Computed values

Crystal & Space group & Theory & Result \\
\hline
LaPdGe2Si & I4mm, No. 107 & HISS & unit cell volume 192.5 Å³; number of atoms in the cell 10 \\
Sn2Ge8Se3S3Te4 & Amm2, No. 38 & r2SCAN meta-GGA & unit cell volume (40 atoms) 1008 Å³; volume per atom 25.20 Å³ \\
SrCaI4 & Cmmm & PBEsol+D3(BJ) & unit cell volume 507.0 Å³; number of formula units Z 2 \\
LuRhH6 & R-3m, No. 166 & SG4 & unit cell volume (hexagonal axes) 180.7 Å³; number of atoms in the cell 24 \\
Ca3FeScSi3O12 & Ia-3, No. 206 & r2SCAN+U & unit cell volume 1797 Å³; number of atoms in the cell 160 \\
TiTaSi4 & C2/m, No. 12 & DFT (PBEsol) & unit cell volume 343.2 Å³; number of atoms in the cell 24 \\
CrOCl & Pmmn, No. 59 & BEEF-vdW & unit cell volume (6 atoms) 103.0 Å³ \\
LuSF & R-3m, No. 166 & r2SCAN+D3(BJ)-ATM & unit cell volume (hexagonal axes) 326.4 Å³; number of formula units Z 6 \\